{"formula": "tetragonal double perovskite Sr₂CdWO₆", "xc": "HSE06", "calculated smallest direct band-gap energy Eg,dir [eV]": 4.64, "bandgap calculated with spin–orbit coupling (SOC) [eV]": 4.57, "calculated direct gap Eg,dir with spin-orbit coupling included [eV]": 4.57}